DFT results

r2SCAN+U gives Ca3CoIrO6 (C2/c) a net magnetic moment μ of 0.00 μB per atom.
PBEsol gives AuIn2 (P4/mmm) a bulk resistivity at room temperature of 16.4 μΩ cm. Measurements on AuIn2 (Fm-3m) find a resistivity of 6.3 μΩ cm (273 K).
r2SCAN+rVV10 gives Ag2AsTeS4 (P1) an absorptive part of the interband relative permittivity at 0.5 eV of 0.82, an absorptive part of the interband relative permittivity at 0.75 eV of 3.9, an absorptive part of the interband relative permittivity at 1 eV of 4.5, an absorptive part of the interband relative permittivity at 1.25 eV of 3.3, an absorptive part of the interband relative permittivity at 1.5 eV of 2.8 and an absorptive part of the interband relative permittivity at 2 eV of 3.6.
r2SCAN gives Ba2Pd6GaB (R-3m) an E_f of -0.59 eV/atom.
r2SCAN+U gives bismuth nickelate (P-1) a mean Bader basin volume V_Bader of Bi of 15.1 Å^3, a mean Bader basin volume V_Bader of Ni of 8.8 Å^3 and a mean Bader basin volume V_Bader of O of 11.7 Å^3.
HSE06 predicts that Nb6PdPt (Pm-3) has an E_f of -0.37 eV/atom.
r2SCAN+U predicts that LiCrMo2O8 (P-1) (remark: without LO-TO splitting) has an ω_max(Γ) of 994 cm-1.
r2SCAN+rVV10 gives CaSnS2F (P4/nmm) (at 600 K) a median MFP of heat-carrying phonons of 4.8 nm, a median heat-carrier speed of 2.6 km/s and a median relaxation time of heat-carrying phonons of 1.6 ps.
LAK predicts that CaReSb2 (P4/nmm) (remark: doubtful: it includes the strain energy of another functional's geometry) has an E_f of -0.13 eV/atom.
r2SCAN gives the (110) surface of Zn2SiS2 (Cm) (remark: may be polar) a surface energy per unit area of 0.87 J/m².
r2SCAN predicts that V4Sn2CN (P-3m1) has an average partial charge on vanadium by Bader partitioning of 1.22 e, an average partial charge on tin by Bader partitioning of -0.62 e, an average partial charge on carbon by Bader partitioning of -1.85 e and an average partial charge on nitrogen by Bader partitioning of -1.78 e.
r2SCAN gives Sc2Mg12N3 (P3m1) a density of 2.21 g/cm^3, a formation energy ΔEcp relative to the most competing phases of 96 meV per atom, an atomization energy per atom of 3.08 eV/atom and an electronic density of states at the Fermi level N(EF) of 0.33 per eV per atom.